Computed values

When tetragonal EuPdAl4Si2 in P4/mmm, No. 123 is calculated with DFT-r2SCAN, the interband contribution to ε2 at 0.5 eV is 44, the interband contribution to ε2 at 0.75 eV is 29, the interband contribution to ε2 at 1 eV is 22, the interband contribution to ε2 at 1.25 eV is 22, the interband contribution to ε2 at 1.5 eV is 23 and the interband contribution to ε2 at 2 eV is 21.
When orthorhombic Ca7Pd2Au2 in Imm2, No. 44 is calculated with DFT-r2SCAN, the interband contribution to ε2 at 0.5 eV is 62, the interband contribution to ε2 at 0.75 eV is 42, the interband contribution to ε2 at 1 eV is 33, the interband contribution to ε2 at 1.25 eV is 28, the interband contribution to ε2 at 1.5 eV is 23 and the interband contribution to ε2 at 2 eV is 8.3.
When tetragonal Y2RhIr3Ge4 in P-4m2, No. 115 is calculated with DFT-r2SCAN, the interband contribution to ε2 at 3 eV is 10 and the interband contribution to ε2 at 5 eV is 7.7.
When tetragonal ScSbTe in I4/mmm, No. 139 is calculated with r2SCAN+rVV10, the interband contribution to ε2 at 0.5 eV is 26, the interband contribution to ε2 at 0.75 eV is 10, the interband contribution to ε2 at 1 eV is 17, the interband contribution to ε2 at 1.25 eV is 13, the interband contribution to ε2 at 1.5 eV is 19 and the interband contribution to ε2 at 2 eV is 16.
When trigonal HfTi3Sb2As2 in P3m1, No. 156 is calculated with DFT-r2SCAN, the interband contribution to ε2 at 3 eV is 17 and the interband contribution to ε2 at 5 eV is 8.7.
We ran DFT-r2SCAN on trigonal Hf3CPN in P-3m1, No. 164 and found that its interband contribution to ε2 at 3 eV is 9.9 and its interband contribution to ε2 at 5 eV is 7.3.
We ran DFT-r2SCAN on Ca2Rh in Fm-3m and found that its interband contribution to ε2 at 3 eV is 9.0 and its interband contribution to ε2 at 5 eV is 3.0.
We ran DFT-r2SCAN on orthorhombic EuAg5In in Pnma, No. 62 and found that its interband contribution to ε2 at 0.5 eV is 116, its interband contribution to ε2 at 0.75 eV is 65, its interband contribution to ε2 at 1 eV is 45, its interband contribution to ε2 at 1.25 eV is 32, its interband contribution to ε2 at 1.5 eV is 23 and its interband contribution to ε2 at 2 eV is 13.
When tetragonal V2Co2Pt in P4/mbm, No. 127 is calculated with DFT-r2SCAN, the interband contribution to ε2 at 0.5 eV is 51, the interband contribution to ε2 at 0.75 eV is 55, the interband contribution to ε2 at 1 eV is 50, the interband contribution to ε2 at 1.25 eV is 41, the interband contribution to ε2 at 1.5 eV is 42 and the interband contribution to ε2 at 2 eV is 41.
We ran DFT-r2SCAN on orthorhombic CaIr2B2 in Fddd, No. 70 and found that its interband contribution to ε2 at 3 eV is 14 and its interband contribution to ε2 at 5 eV is 6.1.
When rhombohedral Sc4Pd2Ga in R-3m, No. 166 is calculated with DFT-r2SCAN, the interband contribution to ε2 at 3 eV is 8.2 and the interband contribution to ε2 at 5 eV is 9.2.
When orthorhombic LaY2Te4 in Cmcm, No. 63 is calculated with r2SCAN+rVV10, the interband contribution to ε2 at 3 eV is 9.8 and the interband contribution to ε2 at 5 eV is 9.0.
When ScAu2Al2 in P4/nmm is calculated with DFT-r2SCAN, the interband contribution to ε2 at 3 eV is 15 and the interband contribution to ε2 at 5 eV is 6.4.
When cubic Dy4MgRh in F-43m, No. 216 is calculated with DFT-r2SCAN, the interband contribution to ε2 at 3 eV is 11 and the interband contribution to ε2 at 5 eV is 4.4.
When tetragonal Ru4CuGa5 in P4/mmm, No. 123 is calculated with DFT-r2SCAN, the interband contribution to ε2 at 0.5 eV is 82, the interband contribution to ε2 at 0.75 eV is 26, the interband contribution to ε2 at 1 eV is 16, the interband contribution to ε2 at 1.25 eV is 13, the interband contribution to ε2 at 1.5 eV is 9.1 and the interband contribution to ε2 at 2 eV is 11.
When monoclinic CaCuZn11 in C2/m, No. 12 is calculated with DFT-r2SCAN, the interband contribution to ε2 at 3 eV is 12 and the interband contribution to ε2 at 5 eV is 4.1.
When tetragonal ScCr2B2 in I4/mmm, No. 139 is calculated with DFT-r2SCAN, the interband contribution to ε2 at 3 eV is 22 and the interband contribution to ε2 at 5 eV is 9.8.
We ran DFT-r2SCAN on orthorhombic Sc2ZrCo in Cmcm, No. 63 and found that its interband contribution to ε2 at 0.5 eV is 58, its interband contribution to ε2 at 0.75 eV is 44, its interband contribution to ε2 at 1 eV is 35, its interband contribution to ε2 at 1.25 eV is 28, its interband contribution to ε2 at 1.5 eV is 25 and its interband contribution to ε2 at 2 eV is 21.
We ran DFT-r2SCAN on tetragonal Sr2MgGa4Al3 in P-4m2, No. 115 and found that its interband contribution to ε2 at 3 eV is 20 and its interband contribution to ε2 at 5 eV is 4.7.
When cubic TaNbCr4 in F-43m, No. 216 is calculated with DFT-r2SCAN, the interband contribution to ε2 at 3 eV is 20 and the interband contribution to ε2 at 5 eV is 15.
We ran DFT-r2SCAN on trigonal Sc3NiPt2 in P-3m1, No. 164 and found that its interband contribution to ε2 at 0.5 eV is 41, its interband contribution to ε2 at 0.75 eV is 19, its interband contribution to ε2 at 1 eV is 13, its interband contribution to ε2 at 1.25 eV is 7.4, its interband contribution to ε2 at 1.5 eV is 7.8 and its interband contribution to ε2 at 2 eV is 6.5.
We ran DFT-r2SCAN on cubic Ti4Rh7Si6 in Im-3m, No. 229 and found that its interband contribution to ε2 at 3 eV is 18 and its interband contribution to ε2 at 5 eV is 9.5.
When Sr4In5Ge2 in P2/m is calculated with DFT-r2SCAN, the interband contribution to ε2 at 3 eV is 8.6 and the interband contribution to ε2 at 5 eV is 5.4.
We ran DFT-r2SCAN on Ca2Pt7GaP3 in I-4m2 and found that its interband contribution to ε2 at 0.5 eV is 35, its interband contribution to ε2 at 0.75 eV is 28, its interband contribution to ε2 at 1 eV is 33, its interband contribution to ε2 at 1.25 eV is 29, its interband contribution to ε2 at 1.5 eV is 34 and its interband contribution to ε2 at 2 eV is 23.
When orthorhombic Y3Ir3Ga in Cmcm, No. 63 is calculated with DFT-r2SCAN, the interband contribution to ε2 at 3 eV is 13 and the interband contribution to ε2 at 5 eV is 8.0.
When RuIrB2 in P-6m2 is calculated with DFT-r2SCAN, the interband contribution to ε2 at 0.5 eV is 7.7, the interband contribution to ε2 at 0.75 eV is 21, the interband contribution to ε2 at 1 eV is 16, the interband contribution to ε2 at 1.25 eV is 10, the interband contribution to ε2 at 1.5 eV is 10 and the interband contribution to ε2 at 2 eV is 12.
We ran DFT-r2SCAN on hexagonal DyPdZn in P-62m, No. 189 and found that its interband contribution to ε2 at 3 eV is 10 and its interband contribution to ε2 at 5 eV is 6.1.
We ran r2SCAN+rVV10 on tetragonal SrLa2SnN in P4/mmm, No. 123 and found that its interband contribution to ε2 at 0.5 eV is 17, its interband contribution to ε2 at 0.75 eV is 16, its interband contribution to ε2 at 1 eV is 10, its interband contribution to ε2 at 1.25 eV is 6.5, its interband contribution to ε2 at 1.5 eV is 8.5 and its interband contribution to ε2 at 2 eV is 11.
When tetragonal PtAgAu2 in P4/mmm, No. 123 is calculated with DFT-r2SCAN, the interband contribution to ε2 at 3 eV is 8.8 and the interband contribution to ε2 at 5 eV is 5.5.
When orthorhombic Mg3Ga2Al2 in Immm, No. 71 is calculated with DFT-r2SCAN, the interband contribution to ε2 at 3 eV is 11 and the interband contribution to ε2 at 5 eV is 2.0.
When tetragonal Y2Cu3Sn6 in I4mm, No. 107 is calculated with DFT-r2SCAN, the interband contribution to ε2 at 0.5 eV is 103, the interband contribution to ε2 at 0.75 eV is 52, the interband contribution to ε2 at 1 eV is 30, the interband contribution to ε2 at 1.25 eV is 25, the interband contribution to ε2 at 1.5 eV is 29 and the interband contribution to ε2 at 2 eV is 19.
When SrCo2Ga in R-3m is calculated with DFT-r2SCAN, the interband contribution to ε2 at 0.5 eV is 3.9, the interband contribution to ε2 at 0.75 eV is 7.1, the interband contribution to ε2 at 1 eV is 12, the interband contribution to ε2 at 1.25 eV is 22, the interband contribution to ε2 at 1.5 eV is 22 and the interband contribution to ε2 at 2 eV is 13.